silicon(100) covered by Ba2ZrO4(001) by r2SCAN+rVV10 with HSE06 band edges → valence band lineup (Ba2ZrO4 measured from Si) -3.33 eV, conduction band lineup (Ba2ZrO4 measured from Si) 0.166 eV
LaMn2Si2B [P4/mmm] by DFT-r2SCAN → mean imaginary part of the interband dielectric function from 800 to 2500 nm 27
La2PtSn4 [Amm2], 119Sn Mössbauer spectrum by DFT-r2SCAN → mean IS (vs. CaSnO3 or SnO2) 2.02 mm/s
Sr2PtZn3Al4 [P-4m2] by DFT-r2SCAN → width of the photon-energy range with hyperbolic dispersion 0.00 eV, mean imaginary part of the interband dielectric function from 800 to 2500 nm 31
In2GeS [I-42d] by HSE06 + spin-orbit coupling → ratio of electrical conductivity to relaxation time at 600 K without doping 0.0091 ×10¹⁸ per Ω m s, ratio of electrical conductivity to relaxation time at 900 K without doping 0.16 ×10¹⁸ per Ω m s
Li2GeSSe2 [Imm2] by DFT-PBEsol → lowest optical phonon frequency at Γ (imaginary shown as negative) 29.78 1/cm
MgCrPd14 intermetallic [P4/mmm] by DFT-r2SCAN → G-modulus 50.9 GPa, modulus of elasticity 139 GPa, Poisson's ratio 0.36, density 10.9 g/cm³, modulus of hydrostatic compression 169 GPa, elastic anisotropy (universal index) 1.3
RbGa(SeO4)2 [C2/m] by r2SCAN + spin-orbit coupling → valence-band spin splitting Δv 0.00 meV, linear-in-k valence-band spin-splitting parameter 0.00 eV Å, spin splitting of the conduction band 0.00 meV, spin-splitting strength α in the conduction band 0.00 eV Å
Cu2ZrAl intermetallic [P6_3/mmc] by DFT-r2SCAN → G-modulus 76.1 GPa, modulus of elasticity 193 GPa, Poisson's ratio 0.27, density 6.67 g/cm³, modulus of hydrostatic compression 139 GPa, elastic anisotropy (universal index) 0.01
LuBiO3 [R3c] by DFT-r2SCAN → Fröhlich coupling constant α for electrons 2.28, e⁻ polaron binding energy 133 meV, polaronic electron mass 1.2 m_0, average ħω_LO 56 meV
Dy3Si3O10F [P2_1/c] by DFT-r2SCAN → average atomic basin volume of dysprosium from Bader analysis 13.3 Å^3, average atomic basin volume of silicon from Bader analysis 2.8 Å^3, average atomic basin volume of oxygen from Bader analysis 14.9 Å^3, average atomic basin volume of fluorine from Bader analysis 12.8 Å^3
h-boron nitride [P6_3/mmc], vacant B site by DFT-HSE06 (remark: further charges may be stable; The perfect crystal gains by a distortion that a defect or a carrier set off in another calculation, so it is probably unstable at 0 K, and these numbers are for the undistorted form) → charge-state transition level (2+/+) referenced to the VBM 0.09 eV, charge-state transition level (2+/+) under the CBM 4.78 eV, charge-state transition level (+/-) referenced to the VBM 1.65 eV, charge-state transition level (+/-) under the CBM 3.22 eV, charge-state transition level (-/2-) referenced to the VBM 4.44 eV, charge-state transition level (-/2-) under the CBM 0.44 eV
NaCl-type scandium monobismuthide, electrons as charge carriers by HSE06 + spin-orbit coupling → maximum power factor per unit relaxation time (PF/τ) at 300 K 0.58 ×10¹⁰ W/(m K² s), maximum power factor per unit relaxation time (PF/τ) at 600 K 1.9 ×10¹⁰ W/(m K² s), maximum power factor per unit relaxation time (PF/τ) at 900 K 5.1 ×10¹⁰ W/(m K² s)
C10H22Cl2N2O4 [P-1] by r2SCAN+rVV10 → B0 13 GPa
GaMoO4F [P4/nmm] by DFT-HSE06 → calculated electronic band gap 4.47 eV
zinc tungsten oxide (Zn2WO4) [C2/c], Dy substitutional on Zn, in the growth limit that most favours this defect by r2SCAN with HSE06 band edges (remark: further charges may be stable) → ΔHf (EF = E_VBM + Eg/2) 2.95 eV
Li3Y(BO3)2 [P2_1/c] by DFT-r2SCAN → constant-volume specific heat (Cv, 298 K) 0.838 J g⁻¹ K⁻¹
Au3Ga intermetallic [Imm2] by DFT-r2SCAN → DOS at the Fermi level (SOC included) 0.30 per eV per atom
Sr3Zn2Al4 [P-6m2] by DFT-r2SCAN → partial DOS of Sr 4d states at EF per eV and Sr atom 0.60, partial DOS of Zn 3d states at EF per eV and Zn atom 0.009, partial DOS of Al 3p states at EF per eV and Al atom 0.49
Hf2Ni3CuIn2 intermetallic [P3m1] by DFT-r2SCAN → calculated energy gap including spin-orbit interaction 0.00 eV
rock-salt LaSe [Fm-3m], (111) surface, ending in La over Se by r2SCAN+rVV10 → WF 3.37 eV
MgGaAlTeSe3 [P1] by r2SCAN and r2SCAN+rVV10 → max. EO coefficient rij 4.74 pm/V, largest EO figure of merit n³r 69.6 pm/V, largest n³r divided by the dielectric constant along the field 7.97 pm/V
C6H4N2O4 [P2_1/c] by r2SCAN+rVV10 → G-modulus 5.6 GPa, modulus of elasticity 15.0 GPa, Poisson's ratio 0.34, density 1.76 g/cm³, modulus of hydrostatic compression 15.4 GPa, elastic anisotropy (universal index) 3.1
Cu2SnS3 [Cc] by DFT-HSE06 → calculated electronic band gap 0.77 eV
FeNi2B [Pnma] by DFT-r2SCAN → partial DOS of Fe 3d states at EF per eV and Fe atom 0.72, partial DOS of Ni 3d states at EF per eV and Ni atom 0.49, partial DOS of B 2p states at EF per eV and B atom 0.23
Ti4Pd3Au [Pm] by AM05 → net spin moment 0.12 μB/atom
silicon(100)/Ba3GeO(010) by r2SCAN+rVV10 → shortest film–substrate distance 1.67 Å
AlGaN2(10-10) contacted by NbRh3 by DFT-r2SCAN → specific interfacial energy 2.10 J m-2
sodium silver oxide (NaAg2O4) [I4_1/a] by DFT-r2SCAN (remark: the magnetic order is undecided) → net spin moment 0.14 μB/atom
Ca2Te7O16 [C2] by DFT-HSE06 → calculated electronic band gap 4.20 eV
strontium nickel germanide (SrNi2Ge) [P6_3/mmc] by DFT-r2SCAN → ΔHf -0.41 eV per atom
Ba2HgO2Br2 [C2/m], +1.2% uniaxial strain along [001] by DFT-r2SCAN → static dielectric constant 9.9